First-principles data

DFT-PBEsol run on BaZrIr (No. 129), (100) surface, 9.3 Å film finished: work function = 2.8 eV
DFT-r2SCAN run on YPaIr (No. 62), (201) surface finished: work function = 3.4 eV